Within r2SCAN with HSE06 band edges, a F monovacancy in Rb2MoO2F4 [Ama2] (8c lattice site at (0.07, 0.38, 0.74) in reduced coordinates) is found to have a zero-phonon energy for hole capture at a centre of charge 0 of 4.17 eV. TlBSe4 [C2/c] was studied in r2SCAN+rVV10, where its electron effective mass at 10° from the normal to the ab plane equals 0.25 m_e, its electron effective mass at 10° from the a axis equals 1.8 m_e and its electron effective mass along [010] equals 4.1 m_e. Within DFT-r2SCAN, Zr5Al [Cmmm] is found to have a zz component of the Al electric-field-gradient tensor in its principal axis system of 0.72 ×10²¹ V/m², an electric field gradient asymmetry η at the aluminum nucleus of 0.20, a modulus of the aluminum nuclear quadrupole coupling e²Qq/h of 2.54 MHz and an Al NQR frequency ν_NQR (highest line) of 0.755 MHz. Within HSE06+SOC, free holes in tungsten sulfoselenide [P-3m1] is found to have a Seebeck coefficient at 600 K and a carrier concentration of 1e+18 cm⁻³ of 539 uV/K, a Seebeck coefficient at 600 K and a carrier concentration of 1e+19 cm⁻³ of 342 uV/K, a Seebeck coefficient at 600 K and a carrier concentration of 1e+20 cm⁻³ of 156 uV/K and a Seebeck coefficient at 600 K and a carrier concentration of 1e+21 cm⁻³ of 48 uV/K. Within r2SCAN with HSE06 band edges, Ti substituting for Ta in lutetium tantalate [I41/a] (at the chemical potential limit most favorable to the defect) (remark: further charges may be stable) is found to have a defect formation energy of the +1 charge state for E_F at the valence band edge of 0.66 eV, a defect formation energy of the -1 charge state for E_F at the valence band edge of 2.63 eV and a defect formation energy of the -2 charge state for E_F at the valence band edge of 7.70 eV. Cd4SSe3 [Pmm2] was studied in DFT-HSE06, where its calculated maximum gap around the Fermi energy equals 1.576 eV and its calculated energy gap between occupied and unoccupied states equals 1.576 eV. Eu5Sn2As6 [Pbam] was studied in r2SCAN+rVV10, where its 5d-projected local density of states at the Fermi level per eV per europium atom equals 0.075, its 4f-projected local density of states at the Fermi level per eV per europium atom equals 0.35, its 5s-projected local density of states at the Fermi level per eV per tin atom equals 0.056, its 5p-projected local density of states at the Fermi level per eV per tin atom equals 0.051, its 4s-projected local density of states at the Fermi level per eV per arsenic atom equals 0.009 and its 4p-projected local density of states at the Fermi level per eV per arsenic atom equals 0.066. Within DFT-HSE06, AuRhF5 [C2/c] is found to have a calculated min. direct gap of 2.15 eV. Cu2TiO3 [Pccm] (ion: O, by: vacancy, directions: 1) was studied in r2SCAN+U (on a learned potential's structures, which DFT didn't relax again where its forces were small, with any size correction from that potential's own relaxations) (remark: here with no correction for the supercell's size), where its migration energy for vacancy-mediated O diffusion along the most favorable pathway equals 0.16 eV. Within r2SCAN with HSE06 band edges, O substituting for F in strontium nitride fluoride [Fd-3m] (remark: further charges may be stable) is found to have a no. of unpaired e⁻ (charge 0) of 1 and a no. of unpaired e⁻ (charge -1) of 0.00. Hf3Rh2Pd [Cmmm] was studied in DFT-r2SCAN, where its E_form equals -0.78 eV atom⁻¹. Ba2SrNbO6 [P21/c] was studied in DFT-r2SCAN, where its 44 component of the elastic stiffness tensor in Voigt notation equals 39.0 GPa, its 55 component of the elastic stiffness tensor in Voigt notation equals 35.8 GPa, its 66 component of the elastic stiffness tensor in Voigt notation equals 51.1 GPa, its 15 component of the elastic stiffness tensor in Voigt notation equals -6.4 GPa, its 25 component of the elastic stiffness tensor in Voigt notation equals 14.2 GPa and its 35 component of the elastic stiffness tensor in Voigt notation equals -9.6 GPa.